Computed values

Cu3Au-type PdCu3, (001) in-plane biaxial strain of +1.6% by DFT (PBEsol) (remark: without LO-TO splitting) → top zone-centre optical mode 250 cm^-1
YScIn2N4 (R-3m, #166) by PET-OMAD-S (machine-learned potential) (remark: without LO-TO splitting) → top zone-centre optical mode 571 cm^-1